Simulation summary

With r2SCAN+rVV10, we obtain for BaYCuTe2Se (Cmcm) (at 300 K) a κL along a of 2.2 W/mK, a phonon thermal conductivity along b of 1.5 W/mK and a c-axis phonon thermal conductivity kph of 2.1 W/mK.

Calculations on Ba3YRhO6 (R-3c) (at 300 K) with DFT-r2SCAN yield a κL along a of 4.7 W/mK, a phonon thermal conductivity along b of 4.7 W/mK and a c-axis phonon thermal conductivity kph of 8.6 W/mK.

With DFT-r2SCAN, we obtain for La4Al2O9 (P2_1/c) (at 600 kelvin) a κL along a of 1.6 W/mK, a phonon thermal conductivity along b of 1.3 W/mK and a c-axis phonon thermal conductivity kph of 1.4 W/mK.

With r2SCAN+rVV10, we obtain for UP2S7 (Fddd) (at 600 K) a κL of 0.78 W/mK, an isotopically pure lattice thermal conductivity of 0.79 W/mK, a phonon thermal conductivity for a grain size of 100 nm of 0.59 W/mK, a lattice contribution to the thermal diffusivity of 0.51 mm²/s, a CV of 1.54 MJ/(m³ K) and an anharmonic linewidth/frequency (heat-capacity-weighted, %) of 3.4.

With r2SCAN+rVV10, we obtain for Sr2Ca2SbAsO (I4mm) (at 300 kelvin) a κL of 3.8 W/mK, an isotopically pure lattice thermal conductivity of 3.9 W/mK, a phonon thermal conductivity for a grain size of 100 nm of 2.6 W/mK, a lattice contribution to the thermal diffusivity of 2.6 mm²/s, a CV of 1.50 MJ/(m³ K) and an anharmonic linewidth/frequency (heat-capacity-weighted, %) of 1.7.

With DFT-r2SCAN, we obtain for Ba2PrSbO6 (R-3) (at 300 kelvin) a κL of 1.3 W/mK, an isotopically pure lattice thermal conductivity of 1.3 W/mK, a phonon thermal conductivity for a grain size of 100 nm of 1.3 W/mK, a lattice contribution to the thermal diffusivity of 0.60 mm²/s, a CV of 2.15 MJ/(m³ K) and an anharmonic linewidth/frequency (heat-capacity-weighted, %) of 4.8.

Calculations on CaAl2O4 (P2_1/m) (at 600 kelvin) with DFT-r2SCAN yield a κL along a of 11 W/mK, a phonon thermal conductivity along b of 7.8 W/mK and a c-axis phonon thermal conductivity kph of 5.8 W/mK.

Calculations on LaCuW2O8 (P-1) (at 300 kelvin) with DFT-r2SCAN yield a κL along a of 1.9 W/mK, a phonon thermal conductivity along b of 1.8 W/mK and a c-axis phonon thermal conductivity kph of 1.5 W/mK.

With DFT-r2SCAN, we obtain for Cu2(PO4)(OH) (P2_1/c) (at 300 kelvin) a phonon thermal conductivity along b of 0.91 W/mK.

With DFT-r2SCAN, we obtain for wurtz-kesterite Li2ZnGeSe4 (at 300 kelvin) a κL of 4.3 W/mK, an isotopically pure lattice thermal conductivity of 4.4 W/mK, a phonon thermal conductivity for a grain size of 100 nm of 2.3 W/mK, a lattice contribution to the thermal diffusivity of 2.7 mm²/s, a CV of 1.62 MJ/(m³ K) and an anharmonic linewidth/frequency (heat-capacity-weighted, %) of 1.4.

With DFT-r2SCAN, we obtain for Ag2Mn3S6 (C2/m) (at 300 kelvin) (remark: metallic, and in good metals electrons carry most of the heat; the lattice part leaves out scattering by electrons, so may be too high) a κL along a of 1.0 W/mK, a phonon thermal conductivity along b of 1.5 W/mK and a c-axis phonon thermal conductivity kph of 0.80 W/mK.

Calculations on BaTi2O5 (Pnma) (at 300 kelvin) with DFT-r2SCAN yield a κL along a of 2.7 W/mK, a phonon thermal conductivity along b of 5.3 W/mK and a c-axis phonon thermal conductivity kph of 3.5 W/mK. In the lab, BaTi2O5 (C2) shows a thermal conductivity of 0.0302 W/(cm K) (328.3 K).